DFT results

Formula, Symmetry, Method, Result
LiMo₃S₆, P3̄m1, vdW-DF-C09, cell volume 161.1 Å³; number of atoms in the cell 10
cadmium monoxide, P4₂/mnm, r2SCAN meta-GGA, conventional cell volume 135.8 Å³; number of formula units Z 4
Hf2Ti2O, P4/mmm, HSE06 hybrid DFT, unit cell volume (5 atoms) 80.59 Å³
V₃Re₃Sb₂, R32, r2SCAN meta-GGA, volume of the conventional unit cell (hexagonal axes) 365.8 Å³; number of formula units Z 3
cristobalite-type boron arsenate, -, HSE06 hybrid DFT, unit cell volume 139.6 Å³; number of atoms in the cell 12
alpha-titanium, P6₃/mmc, PET-OMat-S (machine-learned potential), unit-cell volume 34.65 Å³; number of atoms in the cell 2; volume per atom 17.32 Å³
Mg2TaO3, P-3m1, r2SCAN meta-GGA, volume of the conventional unit cell 58.20 Å³; number of atoms in the cell 6
In₂GaP₂As, P3m1, PET-OMAD-S (machine-learned potential), unit-cell volume 147.3 Å³; number of formula units Z 1; volume per atom 24.54 Å³
gallium orthotantalate, I4₁md, HSEsol, cell volume V (24 atoms) 254.9 Å³; volume per atom 10.62 Å³
Zr₃In₂Ga, P4/mmm, r2SCAN meta-GGA, unit cell volume (6 atoms) 125.1 Å³
Hf₃TaC₄, P4/mmm, DFT (PBEsol), unit cell volume (Z = 1) 94.88 Å³
Sr2Ta2O7, Cmcm, r2SCAN meta-GGA, conventional cell volume (44 atoms) 616.4 Å³
Y₂SeS₂, C2/c, r2SCAN meta-GGA, unit-cell volume (Z = 4) 544.1 Å³
CrNi3Si4, R3, DFT (PBE), conventional cell volume (hexagonal axes) 278.6 Å³; number of formula units Z 3; volume per atom 11.61 Å³
Au₂Cu, I4/mmm, r2SCAN meta-GGA, volume of the conventional unit cell 93.33 Å³; number of atoms in the cell 6; volume per atom 15.55 Å³
Hf₄TaN₄, I4/m, DFT (PBEsol), unit cell volume 221.5 Å³; number of atoms in the cell 18; volume per atom 12.30 Å³
B2 ScAg, -, "PET-MAD (a learned potential that was trained on r²SCAN), at its own relaxed structure and not DFT's", cell volume (Z = 1) 40.08 Å³
BeAuVO₄, I4̄, r²SCAN-L, unit cell volume 183.8 Å³; number of formula units Z 2
La₃Pd₂Ge₂, Immm, HSE03+SOC, unit cell volume 357.3 Å³; number of formula units Z 2
Mo₄C₃Si, Pmm2, HISS+SOC, cell volume (Z = 1) 89.29 Å³; volume per atom 11.16 Å³
SnHf₃O₈, P3m1, SevenNet-0 (machine-learned potential), volume of the unit cell (12 atoms) 363.2 Å³
monoclinic aluminum orthoniobate, -, DFT (PBE), cell volume (24 atoms) 289.3 Å³
CuSbTeSe, P3m1, r²SCAN+rVV10, volume of the unit cell (4 atoms) 102.8 Å³; volume per atom 25.71 Å³
LaZrNO₂, I2₁2₁2₁, SevenNet-l3i5 (machine-learned potential), unit cell volume 290.5 Å³; number of atoms in the cell 20